Calculated properties

We ran r2SCAN on CeYPt4 [F-43m] and found that its cell volume (24 atoms) is 457.4 Å³. When akermanite dicalcium magnesium disilicate is calculated with r2SCAN, the unit cell volume (24 atoms) is 304.8 Å³. We ran revTPSS on corundum-type Mg4Ta2O9 [P-3c1] and found that its conventional cell volume is 326.1 Å³, its number of atoms in the cell is 30 and its volume per atom is 10.87 Å³. We ran r2SCAN+rVV10 on orthorhombic K4GeSe4 [Pnma] and found that its cell volume V (36 atoms) is 1227 Å³. We ran r2SCAN on tetragonal Ag2ZnF4 [I4/mmm] and found that its unit-cell volume is 192.3 Å³, its number of atoms in the cell is 14 and its volume per atom is 13.74 Å³. We ran r2SCAN on tetragonal NaCaP [P4/nmm] and found that its volume of the conventional unit cell is 137.3 Å³, its number of atoms in the cell is 6 and its volume per atom is 22.88 Å³. We ran SevenNet-l3i5+D3(BJ) (machine-learned potential) on LiZnAsO4 [I-4] and found that its volume of the unit cell is 183.1 Å³ and its number of atoms in the cell is 14. When tetragonal HfSi2N4 [I-42d] is calculated with PBE, the volume of the conventional unit cell is 297.7 Å³ and the number of formula units Z is 4.